Within r2SCAN+U, LiUF<sub>4</sub> [C2/c] is found to have a m<sub>e</sub>* (DOS) of 0.70 m₀, a N<sub>C</sub> (300 K) of 1.5e+19 cm^-3, an energy distance to the next-lowest conduction band with the same spin orientation of 0.15 eV, a hole DOS mass m<sub>dh</sub> of 45 m₀, an effective valence band density of states (300 K) of 7.5e+21 cm^-3 and a splitting between the top valence band and the next same-spin band of 0.00 eV.
Within GGA-PBEsol, a (100) thin film of MgMnGe (~8 Å thick, outermost Mg replaced by In) is found to have a mean nearest-neighbour distance of 2.552 Å, a vertical distance between the top and bottom atoms of 6.183 Å and a distance from a substituent to the closest unsubstituted atom of the slab of 2.883 Å.
amorphous Hf63Si30Zr7 oxide was studied in r2SCAN with HSE06's shift (remark: a learned potential made the glass), where its computed Tauc bandgap E<sub>g</sub> equals 5.548 eV and its n at 633 nm equals 1.925.
Mg<sub>8</sub>PdAu<sub>2</sub> [C2/m] was studied in r²SCAN, where its electric field gradient V<sub>zz</sub> at Pd equals -2.04 ×10²¹ V/m², its asymmetry parameter η of the Pd EFG tensor equals 0.45, its magnitude of C<sub>Q</sub>(Pd) equals 32.5 MHz and its highest Pd NQR frequency equals 9.40 MHz.
Within r²SCAN, Eu<sub>2</sub>Au<sub>6</sub>Al<sub>3</sub> [R-3c] is found to have a magnitude of C<sub>Q</sub>(Al) of 4.75 MHz and a highest Al NQR frequency of 1.35 MHz.
Within r2SCAN+rVV10, La<sub>6</sub>AsTe<sub>5</sub> [C2/m] is found to have a density of states at the Fermi energy of 0.55 per eV per atom.
Ga<sub>5</sub>PSb<sub>4</sub> [Imm2] was studied in HSE12, where its computed band gap E<sub>g</sub> equals 0.98 eV.
Within r²SCAN, MoRu3 [P63/mmc] is found to have an average on-site force constant of Mo of 167 N/m and an average on-site force constant of Ru of 209 N/m.